Calculated properties

triclinic C21H13CdNO4 (space group P-1, No. 2) by r²SCAN+rVV10 -> hole eff. mass (18° from [1−1−1]) 4.0 m_e, hole eff. mass (10° from [111]) 7.4 m_e, hole eff. mass (12° from [01−1]) 35 m_e
monoclinic Tl3Dy2SbTe6 (space group C2/m, No. 12) by r²SCAN+rVV10 -> hole effective mass at 3 degrees from the crystallographic c direction 0.23 m_e, hole effective mass at 3° from the normal to the bc plane 0.36 m_e, hole mass along the b-axis 0.43 m_e
rhombohedral potassium niobium oxide (space group R3m, No. 160) by DFT (r2SCAN) -> mh* (ab plane) 2.0 m_e, hole effective mass along the c axis 2.0 m_e
triclinic C6H4BaN2O5 (space group P-1, No. 2) by r²SCAN+rVV10 -> mh* (14° from a) 2.4 m_e, effective mass of holes at 16° to the ac-plane normal 4.8 m_e